DFT results

With r2SCAN+rVV10, we obtain for Al3 Ga4 N4 P3 [Imm2] (uniaxial [010] strain of +1.5%) a longest distance from P to its first shell of neighbours of 2.291 Å and a mean transverse strain of -0.410 %.